Computed values

orthorhombic calcium zirconate (space group Pnma), F$_{\mathrm{O}}$, site 8d at 0.2 0.56 0.7 by r2SCAN with HSE06 band edges (remark: further charges may be stable) -> (0/+1) level relative to the valence band maximum 5.37 eV, donor ionization energy (0/+1) 0.27 eV
2H-molybdenum diselenide (space group P6$_3$/mmc), F$_{\mathrm{Se}}$ by hybrid DFT (HSE06) (remark: The perfect crystal gains by a distortion that a defect or a carrier set off in another calculation, so it is probably unstable at 0 K, and these numbers are for the undistorted form) -> (0/+1) level relative to the valence band maximum 0.52 eV, donor ionization energy (0/+1) 0.95 eV
chalcopyrite zinc germanium phosphide, O$_{\mathrm{P}}$ by r2SCAN with HSE06 band edges -> (0/+1) level relative to the valence band maximum 0.79 eV, donor ionization energy (0/+1) 1.10 eV, acceptor ionization energy (-1/0) 0.93 eV, (-1/0) level's depth below the conduction band minimum 0.96 eV
BaYCuTe$_3$ (space group Cmcm), Cu$_{\mathrm{Y}}$ by r2SCAN+rVV10 with HSE06 band edges (remark: further charges may be stable) -> (-2/-1) level relative to the valence band maximum 0.14 eV, (-2/-1) level's depth below the conduction band minimum 1.02 eV